scheelite-type CaMoO₄, ε_biax = +2% in the (001) plane, all other strains zero by HSE06+BSE → binding energy of the lowest direct exciton 1.467 eV, energy of the lowest bright exciton 3.785 eV, refractive index at 589 nm with excitons 2.084; vs measured: unstrained CaMoO4 (powellite, I41/a): refractive index 1.97 (at 589 nm, single listed index)
FIPb, 2D slab by G0W0+BSE → binding energy of the lowest direct exciton 0.747 eV, energy of the lowest bright exciton 3.828 eV